When rhombohedral Cd₂PCl (R3m) is calculated with PET-OMAD-S (machine-learned potential), the atomic volume is 27 Å3/atom.
We ran r2SCAN on the (111̄) monoclinic AgInSi₂O₆ surface (C2/c) and found that its E_surf is 0.9 J m-2.
We ran r2SCAN on the (110) cubic ScCu₂Al surface (Fm3̄m) (terminated by ScCu₂Al over ScCu₂Al) and found that its average surface stress (fxx + fyy)/2 (positive in tension) is 1.9 N/m.
We ran r2SCAN on orthorhombic Cs₂RbCdF₅ (Immm) and found that its formation enthalpy is -2.8 eV/atom.
We ran HSE06 with r2SCAN's spin-orbit shift on a vertical ZnPS₃/phosphorene heterostructure of monolayers and found that its calculated energy gap of phosphorene is 1.554 eV and its calculated energy gap of ZnPS₃ is 3.430 eV.
When tetragonal SnSi₅C₆ (P4̄m2) is calculated with GFN1-xTB (tight binding), the wavenumber of the lowest-lying optical phonon at the Brillouin zone centre (negative if imaginary) is 109.5 cm^-1.
We ran r2SCANh on zinc-blende indium(III) arsenide (F4̄3m) and found that its a is 6.091 Å. Measurements on it find a = 6.06 Å (cubic).
When tetragonal CuFeSe₂ (copper iron selenide) (P4̄m2) is calculated with rVV10 (remark: not the ground state), the mass per unit volume is 5.587 g/cm3, the average nearest-neighbor distance is 2.451 Å, the a is 3.854 Å, the lattice parameter c is 5.551 Å and the ⟨dNN⟩ (Cu site, 8-fold coordination) is 2.588 Å. Experimentally, CuFeSe2 (eskebornite, Pm-3m) has a density of 5.35 g/cm³ (directly measured).
We ran r2SCAN on Ti5Sn3 (P63/mcm) and found that its mean force-constant self-term for Ti is 132 N/m and its mean force-constant self-term for Sn is 178 N/m.
When a S vacancy (V_S) in orthorhombic Li₃BS₃ (lithium orthothioborate) (Pnma) is calculated with HSE06 (remark: further charges may be stable), the (2+/0) thermodynamic transition level above the valence band edge is 1.74 eV and the (2+/0) thermodynamic transition level below the conduction band edge is 2.39 eV.
When YNi5 (P6/mmm) is calculated with r2SCAN, the a-axis CTE at 300 K is 12.3 ppm/K, the b-axis CTE at 300 K is 12.3 ppm/K and the axial thermal expansivity αc at 300 K is 7.4 ppm/K.
When Ba2BiSbS5 (Cmc21) is calculated with HSE06, the calculated Eg (direct) is 1.34 eV, the calculated band gap with SOC is 0.26 eV and the calculated min. direct gap (incl. SOC) is 1.19 eV.
We ran r2SCAN on tetragonal PaP₂ (protactinium diphosphide) (P4/nmm) and found that its DOS at EF is 0.55 per eV per atom.
We ran r2SCAN on trigonal CaAl₂Si₂O₈ (CAS2) (P3̄c1) and found that its ε∞ is 2.53, its ionic dielectric constant ε_ion is 3.62, its refractive index is 1.59, its birefringence δ is 0.006, its electronic zero-frequency reflectivity R(0) is 0.052 and its electronic contribution to the polarizability is 13.4 Å³ per formula unit. Experimentally, CaAl2Si2O8 (anorthite, P-1) has a refractive index of 1.585 (average) and a size of the birefringence of 0.013 (at 589 nm, approximate value).
When tetragonal Ce₃Ni₂B₂N₃ (I4/mmm) is calculated with r2SCAN, the resistivity × MFP, worst axis is 30.7 ×10⁻¹⁶ Ω m² and the current spin polarization is -47 %.
When an Ar(100) (Fm3̄m)/BaSnF₆(101̄0) (R3̄) stack is calculated with r2SCAN+rVV10 with HSE06 band edges, the valence band offset of Ar with respect to BaSnF₆ is 0.0735 eV and the conduction band offset of Ar with respect to BaSnF₆ is 2.73 eV.